Computed values

CaNi2Zn5 [Immm] by r2SCAN meta-GGA → DOS at EF 0.45 per eV per atom
CaPt2ZnSi2 [P-3m1, No. 164] by r2SCAN meta-GGA → DOS at EF 0.28 per eV per atom
Hf2TaRu5Si2 [P4/mbm, No. 127] by r2SCAN meta-GGA → DOS at EF 0.35 per eV per atom
HfMnNiAl5 [I4mm, No. 107] by r2SCAN meta-GGA → DOS at EF 0.56 per eV per atom